Computed values

compound & symmetry & functional & remark & result \\
\hline
CsCl-type LaHg & Pm-3m & PBE+D3 & - & unit cell volume 57.44 Å³; number of atoms in the cell 2; volume per atom 28.72 Å³ \\
B1 rubidium chloride & - & DFT-r2SCAN & - & unit cell volume 286.6 Å³; number of formula units Z 4 \\
Ni$_2$Zn & C2/m, monoclinic & DFT-r2SCAN & - & unit cell volume (12 atoms) 134.2 Å³ \\
BeAlTiO$_3$(BO$_3$) & R3, rhombohedral & r²SCAN+U & - & unit cell volume (hexagonal axes) 256.8 Å³; number of formula units Z 3 \\
CuAl$_5$Te$_8$ & F$\bar{4}$3m, cubic & r²SCAN+rVV10 & - & unit cell volume (Z = 4) 1505 Å³; volume per atom 26.88 Å³ \\
Ba$_2$MnO$_3$ & C2/c, monoclinic & PET-OMat-S (machine-learned potential) & not the ground state & unit cell volume 909.7 Å³; number of atoms in the cell 48 \\
Pd$_5$Ag$_2$Cu$_2$Sn$_3$ & Imm2, orthorhombic & PET-MAD-S 1.6 (machine-learned potential) & - & unit cell volume (24 atoms) 392.4 Å³ \\
Fe$_3$Ni$_2$N & P4$_1$32, cubic & DFT-r2SCAN & - & unit cell volume 245.3 Å³; number of atoms in the cell 24 \\
FeVO4 & Cmmm & DFT-PBEsol & - & unit cell volume 109.5 Å³; number of atoms in the cell 12; volume per atom 9.127 Å³ \\
α-zinc orthovanadate & - & r²SCAN+rVV10 & - & unit cell volume 569.1 Å³; number of formula units Z 4 \\
Zr2Ni3AgAl2 & P3m1 & DFT-r2SCAN & - & unit cell volume 123.8 Å³; number of atoms in the cell 8; volume per atom 15.48 Å³ \\
Na3La8CuNb4O24 & P-1 & DFT-r2SCAN & - & unit cell volume (Z = 1) 548.4 Å³ \\
CrMn$_8$ & I4/mmm, tetragonal & PET-OMat-S (machine-learned potential) & - & unit cell volume (18 atoms) 197.5 Å³ \\
SrTl & Pm-3m & DFT-PBEsol & - & unit cell volume 65.04 Å³; number of atoms in the cell 2 \\
Cs6RuF12 & R-3 & DFT-r2SCAN & - & unit cell volume (hexagonal axes) 1624 Å³; number of atoms in the cell 57 \\
NaIBr$_6$ & R$\bar{3}$, rhombohedral & DFT-PBEsol & - & unit cell volume (hexagonal axes, 24 atoms) 768.4 Å³; volume per atom 32.02 Å³ \\